Simulation summary

When As2 Ba2 Zn1 [Ibam, No. 72] is calculated with r2SCAN, the crystallographic density Dx is 5.29 g cm⁻³, the E_compound − E_competing phases is -64 meV/atom and the cohesive energy per atom is 3.42 eV atom⁻¹.
We ran r2SCAN+U on Li1 O8 V4 [P1, No. 1] and found that its crystallographic density Dx is 4.58 g cm⁻³ and its E_compound − E_competing phases is 86 meV/atom.
We ran r2SCAN on LuHfN [P3m1] and found that its crystallographic density Dx is 12.18 g cm⁻³, its cohesive energy per atom is 6.47 eV atom⁻¹ and its DOS at the Fermi level is 0.43 per eV per atom.
When Gd4 N2 Se3 [C2/m, No. 12] is calculated with r2SCAN, the crystallographic density Dx is 6.98 g cm⁻³, the E_compound − E_competing phases is -30 meV/atom and the cohesive energy per atom is 5.74 eV atom⁻¹.
We ran r2SCAN+rVV10 on Al2 Ba1 Te4 [Ama2, No. 40] and found that its crystallographic density Dx is 4.68 g cm⁻³, its E_compound − E_competing phases is 20 meV/atom and its cohesive energy per atom is 3.86 eV atom⁻¹.
When Mo2 S4 V1 [P1̄, No. 2] is calculated with r2SCAN, the crystallographic density Dx is 5.31 g cm⁻³, the E_compound − E_competing phases is 12 meV/atom and the cohesive energy per atom is 4.96 eV atom⁻¹.
We ran r2SCAN+rVV10 on Bi3 Mg2 Pb1 Rb3 [P2/c, No. 13] and found that its crystallographic density Dx is 5.60 g cm⁻³ and its cohesive energy per atom is 2.37 eV atom⁻¹.
We ran r2SCAN on Ca2 Mo1 O6 Sr1 [R3, No. 146] (no spin) and found that its crystallographic density Dx is 4.42 g cm⁻³ and its cohesive energy per atom is 5.77 eV atom⁻¹.
We ran r2SCAN on Co4 Ge5 V4 [P4̄3m, No. 215] and found that its crystallographic density Dx is 7.46 g cm⁻³, its E_compound − E_competing phases is 271 meV/atom, its cohesive energy per atom is 4.46 eV atom⁻¹ and its DOS at the Fermi level is 0.37 per eV per atom.
When Al1 In1 Se3 [R3m, No. 160] is calculated with r2SCAN, the crystallographic density Dx is 4.79 g cm⁻³, the E_compound − E_competing phases is 39 meV/atom and the cohesive energy per atom is 3.54 eV atom⁻¹.
We ran r2SCAN on Bi2 La1 O7 Ta1 [Imma, No. 74] and found that its crystallographic density Dx is 8.57 g cm⁻³, its E_compound − E_competing phases is 80 meV/atom and its cohesive energy per atom is 5.73 eV atom⁻¹.
Experiment gives SnF2 (C2/c) a cohesive energy of 3.81 eV per atom (heats of formation). Experiment gives SnF2 (monoclinic, C2/c) a density of 4.85 g/cm³. We ran r2SCAN+rVV10 on beta-SnF₂ [P2₁2₁2₁, No. 19] and found that its crystallographic density Dx is 5.10 g cm⁻³, its E_compound − E_competing phases is 8 meV/atom and its cohesive energy per atom is 4.18 eV atom⁻¹.
When Nd8 O19 Se9 Ti8 [C2/m, No. 12] is calculated with r2SCAN, the crystallographic density Dx is 5.64 g cm⁻³ and the E_compound − E_competing phases is 40 meV/atom.
We ran r2SCAN on Ru9 V2 W1 [R3m, No. 160] and found that its crystallographic density Dx is 12.10 g cm⁻³, its cohesive energy per atom is 6.25 eV atom⁻¹ and its DOS at the Fermi level is 1.06 per eV per atom.
When Li7 Pt2 Tm1 [P6/mmm, No. 191] is calculated with r2SCAN, the crystallographic density Dx is 5.87 g cm⁻³ and the DOS at the Fermi level is 0.344 per eV per atom.
When B2 Ni1 O4 [C2, No. 5] is calculated with r2SCAN+U, the crystallographic density Dx is 4.18 g cm⁻³ and the E_compound − E_competing phases is 47 meV/atom.
When O3 Se1 Sr1 [P2₁/c, No. 14] is calculated with PBE, the crystallographic density Dx is 4.14 g cm⁻³, the E_compound − E_competing phases is 61 meV/atom and the cohesive energy per atom is 4.55 eV atom⁻¹.
We ran r2SCAN+U on K1 Na1 Ni1 O3 [Cmcm, No. 63] and found that its crystallographic density Dx is 3.56 g cm⁻³ and its E_compound − E_competing phases is 137 meV/atom.
When ordered NbS₂I₀.₅Br₁.₅ [Cm, No. 8] is calculated with r2SCAN+rVV10, the crystallographic density Dx is 4.61 g cm⁻³, the E_compound − E_competing phases is 149 meV/atom and the cohesive energy per atom is 3.98 eV atom⁻¹.
When Sb1 Si9 [R3m, No. 160] is calculated with r2SCAN+rVV10, the crystallographic density Dx is 2.87 g cm⁻³, the E_compound − E_competing phases is 32 meV/atom and the cohesive energy per atom is 4.58 eV atom⁻¹.
We ran r2SCAN+rVV10 on N2 Sm1 Y1 [R3̄m, No. 166] and found that its crystallographic density Dx is 7.23 g cm⁻³ and its E_compound − E_competing phases is 9 meV/atom.
We ran PBEsol on Pb3 Te1 Zr5 [P6₃/mcm, No. 193] and found that its crystallographic density Dx is 9.86 g cm⁻³ and its DOS at the Fermi level is 0.34 per eV per atom.
We ran r2SCAN on Ir1 La1 P1 [I4₁md, No. 109] and found that its crystallographic density Dx is 9.71 g cm⁻³, its cohesive energy per atom is 6.14 eV atom⁻¹ and its DOS at the Fermi level is 0.53 per eV per atom.
When C2 Cl5 N1 [P2₁/m, No. 11] is calculated with r2SCAN+D4, the crystallographic density Dx is 1.88 g cm⁻³ and the E_compound − E_competing phases is 180 meV/atom.